First-principles data

Sr6Co4O13 (C2/m)
functional: HSE06
largest magnitude of the magnetisation integrated over one Co-centred atomic sphere: 2.94 Bohr magnetons
largest magnitude of the magnetisation integrated over one O-centred atomic sphere: 0.35 Bohr magnetons

monoclinic CaYO2(O2) (Cm, monoclinic)
functional: HSE06
largest magnitude of the magnetisation integrated over one O-centred atomic sphere: 0.33 Bohr magnetons

monoclinic potassium lead iron bromide (KPbFe2Br8) (C2/m, monoclinic)
functional: HSE06
largest magnitude of the magnetisation integrated over one Fe-centred atomic sphere: 3.75 Bohr magnetons

monoclinic potassium copper nickel fluoride (K2Cu2NiF6) (C2/m, monoclinic)
functional: HSE06
largest magnitude of the magnetisation integrated over one Ni-centred atomic sphere: 1.76 Bohr magnetons